Computed values

1. tetragonal Cs<sub>2</sub>SCl<sub>4</sub>Br<sub>2</sub> (I4/mmm): HLE16 hole mass (harmonic mean over directions) 3.011 m_e
2. Re3N (P-6m2): PBEsol + SOC superconducting gap 0.18 meV, gap spread 54 %, London penetration depth 39 nm, coherence length 490 nm, Sommerfeld coefficient with phonon enhancement 6.1 mJ/(K² mol of formula units), states of both spins at Fermi level 0.44 per eV per atom